First-principles data

r2SCAN predicts that Ca₈NiZn₂ (C2/m, monoclinic) has a log moment slope with log volume of -0.46 and a hydrostatic bulk modulus of 21.2 GPa.
r2SCAN predicts that Ti₂InC (P6₃/mmc, hexagonal) has a quadrupole coupling size (In) of 448 MHz, a highest NQR line (In) of 74.6 MHz, a field gradient Vzz (C) of 0.22 ×10²¹ V/m² and a field gradient's asymmetry (C) of 0.00.
r2SCAN with spin–orbit coupling gives electrons as charge carriers in ErAgSn (P6₃mc, hexagonal) (remark: The undoped crystal's own electrons and holes change the coefficient by 10 μV/K or more up to 10²¹ per cm³ at 300 K, up to 10²¹ at 600 K and up to 10²¹ at 900 K, and the second set's often at heavier doping and lower temperature too. Those values hang on the overlap, and on giving electrons and holes the same relaxation time. r2SCAN can close a real gap. In the DFT code and without spin-orbit coupling, HSE06 gives these bands no gap) a highest power factor over relaxation time (300 K) of 1.7 ×10¹⁰ W/(m K² s), a highest power factor over relaxation time (600 K) of 6.8 ×10¹⁰ W/(m K² s) and a highest power factor over relaxation time (900 K) of 13 ×10¹⁰ W/(m K² s).
r2SCAN predicts that Ba₂Pd₂Sn (Fdd2, orthorhombic) has an electrons per atom (filled shells, Sn 5p) of 3.6 and a band centre from the Fermi level (filled shells, Sn 5p) of -2.23 eV.
r2SCAN+U gives CaPuCl₆ (R-3, rhombohedral) an other spins edge below the valence band top of 0.40 eV and an other spins edge above the conduction band bottom of 1.08 eV.
r2SCAN+rVV10 shifted to the HSE06 gap predicts that Ba₈Sb₄OF₂ (I4/mmm, tetragonal) has a refractive index at long wavelengths of 2.68, an electronic permittivity of 7.20, a refractive index at 589 nm of 3.10, a birefringence at long wavelengths of 0.079, a birefringence at 589 nm of 0.052 and an onset of direct absorption at 1 per μm of 1.40 eV.
r2SCAN predicts that Ti₂VC₃ (Immm, orthorhombic) has a unscreened plasma energy of free electrons of 4.71 eV, a least unscreened plasma energy over polarisations of 4.08 eV, a lowest plasmon of 12.34 eV, a sunlight absorbed by an opaque piece of 49 %, a daylight through a 10 nm film of 21 % and a width of hyperbolic range of 0.00 eV.
DD-RSH-CAM predicts that chromium at an interstitial site in C-type Sc₂O₃ (remark: further charges may be stable) has a transition level above valence band (+4/+3) of 0.55 eV and a transition level below conduction band (+4/+3) of 6.74 eV.
r2SCAN predicts that LaIr2 on ZnO(000-1) has an interface energy of -2.39 J/m².
r2SCAN gives HfZrTiNb (P4mm, tetragonal) a plasma frequency of 4.28 eV, a rms Fermi velocity of 3.41 ×10⁵ m/s, a resistivity times mean free path of 9.79 ×10⁻¹⁶ Ω m², a lowest plasma frequency of 3.68 eV, a highest plasma frequency of 4.55 eV and a resistivity times mean free path along best axis of 8.82 ×10⁻¹⁶ Ω m².
HSE06 predicts that the oxygen self-interstitial in non-crystalline Si–N–O (36.4 at.% Si, 18.2 at.% N and 45.5 at.% O) (remark: this method missed its lab check in oxides; a learned potential made the glass; HSE06 spreads holes too much in silica; only 2 of 6 sites gave a value) has a standard deviation over sites of the vertical level above valence band (charge 0 to +1) of 0.35 eV.
r2SCAN+U predicts that LiPu₄O₁₂ (P-1, triclinic) has a field gradient Vzz (Li) of -0.36 ×10²¹ V/m², a field gradient's asymmetry (Li) of 0.62, a quadrupole coupling size (Li) of 0.351 MHz and a highest NQR line (Li) of 0.186 MHz.
r2SCAN with spin–orbit coupling predicts that p-type conduction in Ca₃MoO₆ (C2/m, monoclinic) (remark: The holes are so heavy that they may hop rather than move in bands, which the calculation assumes) has a highest power factor over relaxation time (300 K) of 19 ×10¹⁰ W/(m K² s), a highest power factor over relaxation time (600 K) of 23 ×10¹⁰ W/(m K² s) and a highest power factor over relaxation time (900 K) of 25 ×10¹⁰ W/(m K² s).
r2SCAN gives La₂AgCuSi₂ (P-6m2, hexagonal) (remark: doubtful) a resistivity from phonons at 300 K (in the basal plane) of 42.30 μΩ cm, a resistivity from phonons at 300 K (along c) of 388.5 μΩ cm, an electron-phonon coupling constant λ of 0.244 and an electrons' mean free path at 300 K of 9.994 nm.
r2SCAN gives Pd₃InP (P1, triclinic) a states at the Fermi level per eV per atom of its element (Pd 4d) of 0.17, a states at the Fermi level per eV per atom of its element (In 5s) of 0.089, a states at the Fermi level per eV per atom of its element (In 5p) of 0.21 and a states at the Fermi level per eV per atom of its element (P 3p) of 0.33.
HSE06 gives CaAuP (Amm2, orthorhombic) a density of states within about 0.4 eV of the Fermi level of 0.170 states/eV per atom.
r2SCAN+rVV10 gives c-BN(100) on CrN(100) a work of separation of 1.93 J/m², a shortest distance across of 1.49 Å and an interface dipole of 1.08 eV.
r2SCAN predicts that PdInSn (F-43m) (remark: metallic, and in good metals electrons carry most of the heat) has a bulk over shear modulus of 3.01, a longitudinal sound speed of 3.88 km/s, a transverse sound speed of 1.86 km/s, a mean sound speed of 2.09 km/s, a Debye temperature of 222 K and a minimum lattice thermal conductivity of 0.54 W/(m K).
HSE06 predicts that YSbO₄ (C2/c, monoclinic) has a calculated least direct gap of 4.24 eV, a calculated band gap with spin-orbit coupling of 4.13 eV and a calculated least direct gap with spin-orbit coupling of 4.24 eV.
r2SCAN+rVV10 predicts that Ta₂IrTe₆ (C2/m, monoclinic) has a states at the Fermi level per eV per atom of its element (Ir 5d) of 0.42, a states at the Fermi level per eV per atom of its element (Ta 5d) of 0.75, a states at the Fermi level per eV per atom of its element (Te 5s) of 0.014 and a states at the Fermi level per eV per atom of its element (Te 5p) of 0.31.
r2SCAN predicts that Pd₂CuZn₆ (P6/mmm, hexagonal) has a plasma frequency of 6.95 eV, a rms Fermi velocity of 8.76 ×10⁵ m/s, a resistivity times mean free path of 10.7 ×10⁻¹⁶ Ω m², a lowest plasma frequency of 5.91 eV, a highest plasma frequency of 7.42 eV and a resistivity times mean free path along best axis of 10.3 ×10⁻¹⁶ Ω m².
PBEsol predicts that Hf₃NbRh₁₂ (Im-3m, cubic) (under 6 GPa) has a density of states within about 0.4 eV of the Fermi level of 0.794 states/eV per atom.
r2SCAN+rVV10 gives RbLiCdTe₂ (I-4m2, tetragonal) a formation energy of -1.02 eV per atom.
LDA gives AgCu₃Zn₄ (P4/mmm, tetragonal) (uniaxial [001] strain of -1.5%) a density of states within about 0.2 eV of the Fermi level of 0.241 states/eV per atom, an energy relative to the unstrained cell of 0.564 meV/atom and a uniaxial stress, positive in tension of -0.388 GPa.
r2SCAN+U and HSE06 gives NiVO₃ (P-1, triclinic) a highest polar longitudinal frequency of 835 cm-1.
r2SCAN gives Ca₂AgAu₃Al₄ (P-4m2, tetragonal) a unscreened plasma energy of free electrons of 5.18 eV, a least unscreened plasma energy over polarisations of 3.15 eV, a lowest plasmon of 8.60 eV, a plasmonic quality −ε1/ε2 at 633 nm of 1.0, a sunlight absorbed by an opaque piece of 28 % and a daylight through a 10 nm film of 34 %.
r2SCAN+U predicts that Ca2WMoO6 (P21/c) has an elastic constant (C11) of 255 GPa, an elastic constant (C12) of 161 GPa, an elastic constant (C13) of 102 GPa, an elastic constant (C22) of 287 GPa, an elastic constant (C23) of 102 GPa and an elastic constant (C33) of 308 GPa.
r2SCAN gives Sr₂RhZn₃ (Pmm2, orthorhombic) a permittivity at 633 nm (ε1) of -8.1 and a permittivity at 633 nm (ε2) of 13.
r2SCAN+rVV10 gives YZn(111) on SmSI(0001) (remark: this method failed a lab check: work of separation) a work of separation of 0.46 J/m².
r2SCAN gives Cu₂Au₅Zn₅ (C2/m, monoclinic) an interband ε2 (0.5 eV) of 79, an interband ε2 (0.75 eV) of 43, an interband ε2 (1 eV) of 26, an interband ε2 (1.25 eV) of 21, an interband ε2 (1.5 eV) of 11 and an interband ε2 (2 eV) of 8.3.
r2SCAN gives rhombohedral alite (Ca₃SiO₅) (uniaxial [0001] strain of +0.5%) a lowest optical phonon at the zone centre (negative if imaginary) of 69.70 cm⁻¹, a mean electronic relative permittivity of 3.035, a long-wavelength refractive index (mean over directions) of 1.742 and a birefringence (extraordinary less ordinary index) of 0.003. When unstrained Ca3SiO5 (hatrurite, R3m) is measured, the refractive index is 1.718 (at 589 nm, along c) and the size of the birefringence is 0.006 (at 589 nm, approximate value, natural mineral).
r2SCAN+rVV10 predicts that non-crystalline Ge₀.₄₂Te₀.₅₈ (remark: a learned potential made the glass; this method failed its lab check; its conductivities tend to be low) has a Allen-Feldman thermal conductivity (100 K) of 0.155 W/(m K), a Allen-Feldman thermal conductivity (150 K) of 0.161 W/(m K), a Allen-Feldman thermal conductivity (200 K) of 0.164 W/(m K), a Allen-Feldman thermal conductivity (250 K) of 0.165 W/(m K), a Allen-Feldman thermal conductivity (400 K) of 0.167 W/(m K) and a Allen-Feldman thermal conductivity (500 K) of 0.167 W/(m K).